Calculated properties

La3CSb (P4/mbm, No. 127) by r2SCAN meta-GGA → unit-cell volume (Z = 2) 279.4 Å³, volume per atom 27.94 Å³
cubic GeTe (Fm-3m, No. 225) by MACE-MPA-0 (machine-learned potential) → unit-cell volume 217.0 Å³, number of formula units Z 4, volume per atom 27.12 Å³
PdPtLiZn (I4/mmm, No. 139) by DFT (PBEsol) → unit-cell volume 210.2 Å³, number of atoms in the cell 16
Gd2Cu2Tl (Cmmm) by r2SCAN meta-GGA → unit-cell volume (10 atoms) 220.1 Å³